Simulation summary

crystal; symmetry; method; result
C15 LuIr2; -; revPBE+D3; "cell volume 408.7 Å³; number of atoms in the cell 24; volume per atom 17.03 Å³"
BaPr2NiO5; Immm; r2SCAN; cell volume (18 atoms) 271.4 Å³
monoclinic strontium magnesium zirconium nitride SrMg2Zr3N6; C2/m, no. 12; PET-OMAD-S (machine-learned potential); "volume of the unit cell 299.6 Å³; number of formula units Z 2"
trigonal intermetallic CuIn2SnBi; P3m1, no. 156; HSE06; "volume of the unit cell 129.3 Å³; number of formula units Z 1"
tetragonal calcium ruthenium rhodium arsenide CaRuRhAs2; I-4m2, no. 119; HSE06; "unit cell volume (10 atoms) 176.8 Å³; volume per atom 17.68 Å³"
V5Tc5O24; P1; HSE06; "cell volume V (Z = 1) 554.2 Å³; volume per atom 16.30 Å³"
LaSb2O4I; P4/mmm; MACE-MPA-0 (machine-learned potential); "unit cell volume 150.3 Å³; number of formula units Z 1"
monoclinic potassium titanium sulfide K3TiS3; C2/m, no. 12; r2SCAN+rVV10; conventional cell volume (Z = 4) 789.9 Å³
Ca4SnBi; P4mm; PET-MAD-S 1.6 (machine-learned potential); "cell volume 199.4 Å³; number of formula units Z 1"
tetragonal lithium silver indium sulfide LiAgIn2S4; I-4, no. 82; LDA; cell volume V (Z = 2) 356.6 Å³
α-quartz GeO2; P3121; PET-OMAD-S (machine-learned potential); "volume of the conventional unit cell 122.4 Å³; number of atoms in the cell 9"
monoclinic sodium cobalt hydride NaCo3H6; C2/m, no. 12; r2SCAN; "cell volume 183.6 Å³; number of atoms in the cell 20; volume per atom 9.180 Å³"
orthorhombic calcium cadmium oxide Ca3CdO4; Pmmm, no. 47; r2SCAN; unit-cell volume (8 atoms) 109.4 Å³
SnGeO2; P4/nmm; rev-vdW-DF2; "unit-cell volume 128.3 Å³; number of atoms in the cell 8"
triclinic F5 S1 V1 Zn1; P-1, no. 2; r2SCAN+U; "cell volume V (16 atoms) 313.3 Å³; volume per atom 19.58 Å³"
rhombohedral intermetallic La3CoAl; R3, no. 146; r2SCAN; unit cell volume (hexagonal axes, Z = 12) 1698 Å³